DFT results

ilmenite-type MgGeO3; rev-vdW-DF2; lowest ω_opt(Γ) (< 0 if imaginary) 195.4 1/cm; lattice thermal conductivity at 300 K, averaged over x, y and z 15.68 W m⁻¹ K⁻¹; phonon thermal conductivity perpendicular to the c-axis at 300 K 16.59 W m⁻¹ K⁻¹; c-axis lattice thermal conductivity at 300 K 13.85 W m⁻¹ K⁻¹; average κL at 300 K (isotopically pure) 16.08 W m⁻¹ K⁻¹
SnS2(0001)/SrMg2N2(0001) heterointerface; r2SCAN+rVV10 with HSE06 band edges; valence band lineup (SnS2 measured from SrMg2N2) -1.63 eV; conduction band lineup (SnS2 measured from SrMg2N2) -2.30 eV
ZnPSeS2 (C2/m); r2SCAN and r2SCAN+rVV10; ion-clamped dielectric constant 6.45; ionic permittivity 7.68; index of refraction 2.54; double refraction 0.618; R (below Eg) 0.189; αe 16.2 Å³ per formula unit
V6ReOs (P4/mmm); r2SCAN; density of states at the Fermi level with spin-orbit coupling 0.64 per eV per atom
CoNbTe2 (Cmce); r2SCAN+rVV10; avg. Bader charge (Co) -0.19 e; avg. Bader charge (Nb) 1.12 e; avg. Bader charge (Te) -0.46 e
ZnBe3Se4 (P-43m); r2SCAN; pressure dependence ∂νi/∂P of the highest-frequency vibration 8.0 cm-1/GPa; mode Grüneisen parameter γ(ω_max) 1.10; lowest mode Grüneisen constant from 50 cm-1 upwards -0.3; bulk modulus B 76 GPa
Ba3Sc4O9(01-12) surface (R-3m), half a layer of BaO termination above O, from the bulk band edges; r2SCAN; surface electron affinity χ 0.40 eV
Mg2HgCdS4 (I-42m), interstitial H; r2SCAN with HSE06 band edges; no. of unpaired electrons for defect charge +1 0.00; no. of unpaired electrons for defect charge 0 1; no. of unpaired electrons for defect charge -1 0.00
KLaPo2 (P6_3/mmc); PBEsol; lowest ω_opt(Γ) (< 0 if imaginary) 21.72 1/cm
BaSrAg2S2F2 (P4mm); r2SCAN + spin-orbit coupling; Seebeck coefficient Sa of the undoped material at 900 K -390 μV/K; undoped c-axis Seebeck coefficient at 900 K -1029 μV/K
Fe6IrGe (P4/mmm); r2SCAN; saturation magnetisation μ_0M_s 2.02 T; degree of spin polarisation at the Fermi energy -37 %
BaTiO3/LaGaO3 heterojunction, coherently strained to (001)-oriented SrTiO3; a dielectric-dependent hybrid + spin-orbit coupling (remark: this method failed a lab check: barrier for electrons); conduction band lineup (LaGaO3 measured from BaTiO3) 2.249 eV